DFT-PBEsol run on La2RuN3 [Immm] finished: formation energy = -1.03 eV atom⁻¹
r²SCAN+rVV10 run on Y₂Tl [P6₃/mmc, #194] finished: formation energy = -0.41 eV atom⁻¹
DFT-r2SCAN run on LuYHg₂ [Fm3̄m, #225] finished: formation energy = -0.55 eV atom⁻¹
MACE-MPA-0 (machine-learned potential) run on TaMo₂N₃ [P6̄2m, #189] finished: formation energy = -0.57 eV atom⁻¹